Computed values

compound & space group & case & functional & remark & result \\
\hline
Cu2SO4 & Fddd & - & r2SCAN+rVV10 & - & average self-force constant of Cu 132 N/m; average self-force constant of S 1149 N/m; average self-force constant of O 359 N/m \\
anatase (titanium dioxide) & - & magnesium–nitrogen defect pair (Mg_Ti–N_O) & r2SCAN & - & (2+/0) CTL above the VBM 1.56 eV; (0/3-) CTL above the VBM 1.62 eV \\
tetragonal AgAuF₄(100) with a fcc Pt(100) overlayer & - & - & r2SCAN+rVV10 & this method failed a lab check: work of separation & ideal work of separation 0.945 J/m2 \\
InAl₃Te₄ & #186 & - & r2SCAN+rVV10 & - & energy separation ΔE to the next valence band 0.24 eV \\